DFT results

amorphous germanium-silicon-tellurium (8 at.% Ge, 12 at.% Si and 80 at.% Te) was studied in r2SCAN+rVV10 (remark: a learned potential made the glass; this method failed its lab check; its conductivities tend to be low), where its vibrational thermal conductivity at 100 K in the Allen–Feldman model equals 0.113 W m-1 K-1, its vibrational thermal conductivity at 150 K in the Allen–Feldman model equals 0.116 W m-1 K-1, its vibrational thermal conductivity at 200 K in the Allen–Feldman model equals 0.117 W m-1 K-1, its vibrational thermal conductivity at 250 K in the Allen–Feldman model equals 0.118 W m-1 K-1, its vibrational thermal conductivity at 400 K in the Allen–Feldman model equals 0.118 W m-1 K-1 and its vibrational thermal conductivity at 500 K in the Allen–Feldman model equals 0.119 W m-1 K-1. a-Si$_{20.1}$Sr$_{13.5}$Al$_5$O$_{61.3}$ was studied in r2SCAN+rVV10 (remark: a learned potential made the glass; this method failed its lab check; its conductivities tend to be low), where its vibrational thermal conductivity at 100 K in the Allen–Feldman model equals 0.368 W m-1 K-1, its vibrational thermal conductivity at 150 K in the Allen–Feldman model equals 0.474 W m-1 K-1, its vibrational thermal conductivity at 200 K in the Allen–Feldman model equals 0.545 W m-1 K-1, its vibrational thermal conductivity at 250 K in the Allen–Feldman model equals 0.596 W m-1 K-1, its vibrational thermal conductivity at 400 K in the Allen–Feldman model equals 0.688 W m-1 K-1 and its vibrational thermal conductivity at 500 K in the Allen–Feldman model equals 0.722 W m-1 K-1.